With PBEsol, we obtain for hexagonal Ca₃Ag₃TlP₂ in P-62m a conventional cell volume (Z = 1) of 186.4 Å³.
Calculations on monoclinic Rb₄Fe₃F₁₂ in C2/m with r²SCAN+U yield a conventional cell volume (38 atoms) of 572.3 Å³ and a volume per atom of 15.06 Å³.
Calculations on orthorhombic ZnAlSbSe in Pmn2₁ with HSE06 yield a conventional cell volume (Z = 2) of 209.6 Å³.
With LDA, we obtain for orthorhombic zirconium digermanide in Cmcm a conventional cell volume (Z = 4) of 211.1 Å³.
With PBEsol, we obtain for orthorhombic TaNi₂Pd in Pmmn a conventional cell volume of 103.7 Å³ and a number of atoms in the cell of 8.
Calculations on zinc-blende MgSe in F-43m with MS0 yield a conventional cell volume of 210.9 Å³ and a number of formula units Z of 4.
With HSE06, we obtain for hexagonal lead sulfide in P6₃/mmc a conventional cell volume (4 atoms) of 107.6 Å³.
Calculations on SrCrO2 in Cmcm with r2SCAN yield a conventional cell volume of 233.1 Å³, a number of formula units Z of 4 and a volume per atom of 14.57 Å³.
Calculations on rhombohedral Hg₃Zn₂S₅ in R3m with r2SCAN yield a conventional cell volume (hexagonal axes) of 698.9 Å³ and a number of formula units Z of 3.
With MACE-MPA-0 (machine-learned potential), we obtain for rhombohedral Nb₂Mn₃Si in R-3m a conventional cell volume (hexagonal axes, Z = 3) of 242.5 Å³ and a volume per atom of 13.47 Å³.
Calculations on trigonal SrCaSi₄ in P-3m1 with r2SCAN yield a conventional cell volume of 134.7 Å³ and a number of formula units Z of 1.
With PET-OMAD-S (machine-learned potential), we obtain for La3AlO in Pm-3m a conventional cell volume of 125.5 Å³, a number of formula units Z of 1 and a volume per atom of 25.09 Å³.